NbTaSc2O8 [P2] by PBEsol -> unit cell volume 137.7 Å³, number of atoms in the cell 12, volume per atom 11.48 Å³
PdHf2Sb3 [P-4m2] by r²SCAN+SOC -> cell volume V 132.6 Å³, number of atoms in the cell 6
Pd3Te2 [Cmcm] by r2SCAN -> unit cell volume (Z = 4) 396.6 Å³, volume per atom 19.83 Å³
GaAsO3 [R3m] by MACE-MPA-0 (machine-learned potential) -> unit cell volume (hexagonal axes, Z = 3) 200.2 Å³
NiSb2 [Pnnm] by r2SCAN -> volume of the conventional unit cell 126.7 Å³, number of atoms in the cell 6
rock-salt rubidium iodide by PBE+D3 -> unit cell volume 406.2 Å³, number of atoms in the cell 8
MnMgTeO6 [P312] by LDA (remark: not the ground state) -> cell volume 93.02 Å³, number of atoms in the cell 9
monoclinic BaIrO3 [C2/m] by r2SCAN -> unit cell volume 841.8 Å³, number of formula units Z 12, volume per atom 14.03 Å³